Calculated properties

With r²SCAN with HSE06 band edges, we obtain for antisite sulfur on the selenium sublattice (SSe) in Mg₂ZnSe₂S (Cmc2₁) (in the growth limit that most favours this defect) a formation energy at the VBM for charge state +1 of -0.01 eV and a formation energy at the VBM for charge state 0 of 0.13 eV.